| Formula | Symmetry | Functional | Mean distance from the Zn site to its 4 nearest neighbours [Å] |
|---|---|---|---|
| Zn4HgS2Te3 | Cm | HSE06 hybrid DFT | 2.553 |